Within DFT-LDA, the tetragonal Sn4AgSe5 (100) surface (I4/m, No. 87) (9.2 Å thick layer) is found to have an average DOS within approximately ±0.2 eV of the Fermi level of 0.334 states/eV per atom.
cubic Rh7Mg (Fm-3m, No. 225) was studied in DFT (r2SCAN), where its plasma energy equals 7.21 eV, its RMS Fermi velocity equals 5.61 ×10⁵ m/s and its figure of merit ρ0λ equals 5.67 ×10⁻¹⁶ Ω m².
Mn5Co6Ga (Cmmm) was studied in DFT (PBEsol), where its formation energy from the elements equals -0.1 eV atom⁻¹.
Within DFT (r2SCAN), orthorhombic AgCaAs (Pnma, No. 62) is found to have a r2SCAN-BTE phonon thermal conductivity at 300 K, maximised over all directions of 1.34 W/m-K.
Within DFT (r2SCAN), orthorhombic Ga4PtRuSc2 (Amm2, No. 38) is found to have a ρλ along the worst axis of 19.3 ×10⁻¹⁶ Ω m².
Within DFT (r2SCAN), orthorhombic NiMgGe (Pnma, No. 62) is found to have an unsigned quadrupole coupling constant (QCC) of Ni of 11.8 MHz, a highest Ni NQR frequency of 6.34 MHz, a Vzz at the Ge nucleus of 6.78 ×10²¹ V/m², an EFG asymmetry parameter η at the Ge site of 0.28, an unsigned quadrupole coupling constant (QCC) of Ge of 32.1 MHz and a highest Ge NQR frequency of 5.32 MHz.
Within DFT (r2SCAN), the (100) surface of Sr3Al2Ge4 (C2/m) (ending in SrGe over AlGe) is found to have a workfunction of 3.3 eV.
monoclinic BaAu2S4O16 (C2/m, No. 12) was studied in DFT (r2SCAN), where its electron mass 9° off the [101] direction equals 13 m_0 and its effective electron mass in the b direction equals 16 m_0.
Within DFT (r2SCAN), Rh3ReAs4 (Pm) (-2% biaxial strain in the (001) plane) is found to have an average DOS within approximately ±0.2 eV of the Fermi level of 0.462 states/eV per atom, an E(ε) − E(0) of 10.71 meV atom⁻¹ and a mean biaxial stress (tension positive) of -5.639 GPa.
Within DFT (r2SCAN), orthorhombic Cu4YLa (Immm, No. 71) is found to have a real permittivity ε′ at 633 nm of -13 and an ε″(633 nm) of 8.0.
Fe6IrSi (P4/mmm) was studied in DFT (r2SCAN), where its volume equals 12 Å³ per atom.
Within hybrid DFT (HSE06), F on the Se site in rhombohedral CdHgSeS (R3m, No. 160) is found to have a trap level Et − Ev (+/0) of 0.69 eV and a trap depth Ec − Et (+/0) of 0.00 eV.